Formula  Symmetry  Theory  Result
Y$_2$BiGaO$_6$  No. 36  r2SCAN  volume of the unit cell (40 atoms) 556.4 Å³
Y$_6$IrCu$_2$  No. 71  r2SCAN  unit cell volume 881.6 Å³; number of formula units Z 4; volume per atom 24.49 Å³
Hf$_2$GaN  No. 166  PBEsol  conventional cell volume (hexagonal axes) 181.4 Å³; number of atoms in the cell 12
Y$_4$Ta$_{12}$O$_{35}$Se  No. 8  r2SCANh  unit cell volume (Z = 2) 1299 Å³; volume per atom 12.49 Å³
Sc2Al  P63/mmc  PET-MAD-S 1.6 (machine-learned potential)  unit cell volume (6 atoms) 127.7 Å³
Cu$_2$SnO$_2$  No. 15  PBEsol  unit-cell volume (Z = 4) 268.9 Å³
Fe$_3$Co$_4$Pd  No. 6  EAM (force field)  volume of the unit cell 93.60 Å³; number of atoms in the cell 8
TcP$_2$  No. 58  r2SCAN  unit cell volume (6 atoms) 90.42 Å³
GaIn$_4$BAs$_6$  No. 8  PBEsol  volume of the conventional unit cell 586.6 Å³; number of formula units Z 2
Hf$_3$SiO$_8$  No. 71  PET-OMat-S+D3(BJ) (machine-learned potential)  volume of the unit cell (Z = 2) 271.5 Å³; volume per atom 11.31 Å³
BaPdZnAl  R3m  rMS-RPBEl  unit cell volume (hexagonal axes, 12 atoms) 302.4 Å³
RbCd$_2$BO$_3$Cl$_2$  No. 155  vdW-DF3-opt1  volume of the unit cell (hexagonal axes) 661.9 Å³; number of atoms in the cell 27; volume per atom 24.51 Å³
Sr2CdReO6  Fm-3m  SevenNet-l3i5 (machine-learned potential)  unit cell volume (Z = 4) 575.5 Å³; volume per atom 14.39 Å³
CaNi$_4$Ge$_6$  No. 121  PBEsol  volume of the conventional unit cell (22 atoms) 339.4 Å³
B20 manganese monogermanide  -  PBE  unit-cell volume (8 atoms) 107.8 Å³
alpha-PbO2-type tin(IV) oxide  -  r2SCAN+rVV10  unit cell volume (12 atoms) 141.3 Å³
MgGeSe3  R-3  SevenNet-0 (machine-learned potential)  volume of the conventional unit cell (hexagonal axes, 30 atoms) 694.7 Å³; volume per atom 23.16 Å³
SrCa$_3$O$_4$  No. 215  PBEsol  unit-cell volume 146.2 Å³; number of formula units Z 1
VF$_3$ (vanadium trifluoride)  No. 88  r2SCAN+U  volume of the unit cell 557.1 Å³; number of atoms in the cell 32
NiAg$_2$  No. 139  LDA  unit cell volume (Z = 2) 84.90 Å³
LiAgSi$_2$  No. 187  PBEsol  unit-cell volume 119.6 Å³; number of formula units Z 1
LuMg$_2$  No. 139  r2SCAN  volume of the conventional unit cell (6 atoms) 147.7 Å³
Sn$_4$GeSbI  No. 43  r2SCANh  cell volume 1834 Å³; number of formula units Z 8; volume per atom 32.75 Å³
V$_6$PtPd  No. 200  MACE-MPA-0 (machine-learned potential)  volume of the unit cell (Z = 1) 110.8 Å³
RuCo$_2$Ni$_2$  No. 12  vdW-DF2  cell volume V 124.1 Å³; number of formula units Z 2
Sr$_3$La$_4$O$_9$  No. 9  HSE06  volume of the unit cell 1041 Å³; number of atoms in the cell 64
LiMgPdPb  No. 216  MACE-MPA-0 (machine-learned potential)  cell volume V 293.5 Å³; number of formula units Z 4; volume per atom 18.34 Å³
CuAlTe2  P3m1  rev-vdW-DF2  unit cell volume (Z = 1) 114.0 Å³
NaMg$_4$Nb$_4$WRu$_2$  No. 123  r2SCAN  volume of the unit cell (12 atoms) 230.3 Å³
Ba$_3$Ag  No. 63  r2SCAN  cell volume (Z = 4) 804.6 Å³; volume per atom 50.29 Å³
Y2Pt2Te  P-6m2  r2SCAN+rVV10  cell volume (Z = 1) 127.1 Å³; volume per atom 25.43 Å³
TaWSiC$_3$  No. 156  PET-OMat-S (machine-learned potential)  unit cell volume (6 atoms) 75.42 Å³